Simulation summary

* Cu2AuZn3 (space group P4/mmm): DFT-PBEsol lowest optical-branch frequency at the BZ center (negative for an imaginary mode) 70.20 1/cm
* Cr-Pb compound CrPb4 (space group Im-3m, No. 229): MACE-MPA-0 (machine-learned potential) (remark: not the ground state) lowest optical-branch frequency at the BZ center (negative for an imaginary mode) -31.30 1/cm
* zinc mercury sulfide ZnHgS2 (space group Pmn2_1, No. 31), (001) in-plane biaxial strain of +1.5%: Stillinger-Weber (force field) lowest optical-branch frequency at the BZ center (negative for an imaginary mode) 30.54 1/cm
* Cr-W-Rh compound Cr2WRh9 (space group P-3m1, No. 164): DFT-PBEsol lowest optical-branch frequency at the BZ center (negative for an imaginary mode) 111.0 1/cm
* L12 NbRu3, -2.4% (111) biaxial strain, out-of-plane dimension fixed: hybrid DFT (HSE06) lowest optical-branch frequency at the BZ center (negative for an imaginary mode) 152.3 1/cm
* C2 N1 Ti3 (space group P-3m1, No. 164), +0.8% axial strain in the [1-100] direction: GFN1-xTB (tight binding) lowest optical-branch frequency at the BZ center (negative for an imaginary mode) 141.2 1/cm
* francium copper sulfide FrCu3S2 (space group P-3m1, No. 164): DFT (r2SCAN) lowest optical-branch frequency at the BZ center (negative for an imaginary mode) 50.49 1/cm, ε_∞ (isotropic average) 4.721, n_∞ (orientational average) 2.173
* As2 B1 Ga1 (space group P-4m2, No. 115), pressurized to 3 GPa: DFT (r2SCAN) lowest optical-branch frequency at the BZ center (negative for an imaginary mode) 120.4 1/cm, lattice thermal conductivity at 300 K, averaged over x, y and z 64.86 W/(m K), lattice thermal conductivity perpendicular to the c axis at 300 K 69.59 W/(m K), mean phonon thermal conductivity κ_ph at 300 K, excluding phonon-isotope scattering 68.70 W/(m K)
* Ir-Pt-Cu-Ga compound IrPtCuGa (space group F-43m, No. 216): DFT-PBEsol lowest optical-branch frequency at the BZ center (negative for an imaginary mode) 129.2 1/cm, electron-phonon coupling strength λ 0.137, electronic mean free path ℓ at 300 K 26.55 nm
* Mo-Pt compound Mo3Pt5 (space group P4/mmm, No. 123): DFT-PBEsol lowest optical-branch frequency at the BZ center (negative for an imaginary mode) 44.69 1/cm
* Al1 As1 S1 Zn1 (space group R3m, No. 160), (10-10) in-plane biaxial strain of +2%: DFT (r2SCAN) lowest optical-branch frequency at the BZ center (negative for an imaginary mode) 76.03 1/cm, ε_∞ (isotropic average) 6.811, n_∞ (orientational average) 2.610
* Si3CGe2 (space group I-4m2): DFT (LDA) lowest optical-branch frequency at the BZ center (negative for an imaginary mode) 93.03 1/cm
* sodium silver lithium antimonide NaAgLiSb (space group P6_3mc, No. 186), (0001) in-plane biaxial strain of -0.5%: PET-OMat-S (machine-learned potential) lowest optical-branch frequency at the BZ center (negative for an imaginary mode) 37.91 1/cm
* BeZnGe2As4 (space group I-4), +1% uniaxial strain along [110], other dimensions held: SevenNet-l3i5+D3(BJ) (machine-learned potential) lowest optical-branch frequency at the BZ center (negative for an imaginary mode) 71.20 1/cm
* Hg2 Pb2 S1 Se1 Te2 (space group Cmm2, No. 35): PET-OMAD-S (machine-learned potential) lowest optical-branch frequency at the BZ center (negative for an imaginary mode) 13.89 1/cm
* titanium copper carbide Ti2CuC (space group P6_3/mmc, No. 194): SevenNet-l3i5 (machine-learned potential) lowest optical-branch frequency at the BZ center (negative for an imaginary mode) 78.61 1/cm
* Ga2 In1 N1 Sb2 (space group Cm, No. 8): PET-OMat-S (machine-learned potential) lowest optical-branch frequency at the BZ center (negative for an imaginary mode) 44.79 1/cm
* titanium zinc nitride Ti2ZnN (space group P6_3/mmc, No. 194): SOGGA lowest optical-branch frequency at the BZ center (negative for an imaginary mode) 85.18 1/cm
* As1 Cs1 O2 (space group P3_121, No. 152): SevenNet-0 (machine-learned potential) lowest optical-branch frequency at the BZ center (negative for an imaginary mode) -116.1 1/cm
* calcium tungsten nitride Ca3W2N6 (space group I4/mmm, No. 139), (001) in-plane biaxial strain of -1.2%: PET-MAD-S 1.6 (machine-learned potential) lowest optical-branch frequency at the BZ center (negative for an imaginary mode) 39.70 1/cm
* Ba-La compound Ba3La (space group P-6m2, No. 187): DFT-PBEsol lowest optical-branch frequency at the BZ center (negative for an imaginary mode) 23.21 1/cm, phonon resistivity ρ_ph perpendicular to c at T = 300 K 87.25 μΩ-cm, ρ_ph(300 K) along c 89.32 μΩ-cm, electron-phonon coupling strength λ 0.478, electronic mean free path ℓ at 300 K 3.184 nm
* CdHg2Zn2Se5 (space group R3m), +1.2% biaxial strain in the (0001) plane: PET-OMAD-S (machine-learned potential) lowest optical-branch frequency at the BZ center (negative for an imaginary mode) 18.74 1/cm
* Ag2 Au1 Ca3 Pt3 Sr3 (space group C2, No. 5): DFT (r2SCAN) lowest optical-branch frequency at the BZ center (negative for an imaginary mode) 50.78 1/cm
* Cr-Mo-Ru compound CrMo3Ru2 (space group R-3m, No. 166), (11-20) in-plane biaxial strain of -2.4%: DFT-PBEsol lowest optical-branch frequency at the BZ center (negative for an imaginary mode) 56.46 1/cm
* titanium aluminum silicide TiAl2Si (space group Cmcm, No. 63): PET-MAD-S 1.6 (machine-learned potential) lowest optical-branch frequency at the BZ center (negative for an imaginary mode) 100.4 1/cm
* Br1 Cs1 H2 Sn1 (space group Cm, No. 8): DFT (LDA) lowest optical-branch frequency at the BZ center (negative for an imaginary mode) 48.15 1/cm
* Cu2In (space group Cmcm), at 4 GPa: hybrid DFT (HSE06) lowest optical-branch frequency at the BZ center (negative for an imaginary mode) 76.93 1/cm
* Ti-Cu compound Ti3Cu4 (space group I4/mmm, No. 139): PET-OMat-S (machine-learned potential) lowest optical-branch frequency at the BZ center (negative for an imaginary mode) 111.4 1/cm
* Rb4NaH5 (space group R-3m): DFT (r2SCAN) lowest optical-branch frequency at the BZ center (negative for an imaginary mode) 33.58 1/cm, ε_∞ (isotropic average) 2.727, n_∞ (orientational average) 1.651, birefringence Δn (n_e − n_o) 0.001
* Sr-Ir-Cd compound Sr2IrCd (space group Cm, No. 8), (001) in-plane biaxial strain of +0.75%: hybrid DFT (HSE06) lowest optical-branch frequency at the BZ center (negative for an imaginary mode) 77.07 1/cm
* Rb2KInBr4 (space group P2/m), +2% uniaxial strain along [001]: DFT-PBEsol lowest optical-branch frequency at the BZ center (negative for an imaginary mode) 28.89 1/cm, ε_∞ (isotropic average) 3.186, n_∞ (orientational average) 1.785
* Al3 Ga2 P1 Sb4 (space group R3m, No. 160): DFT (r2SCAN) lowest optical-branch frequency at the BZ center (negative for an imaginary mode) 39.20 1/cm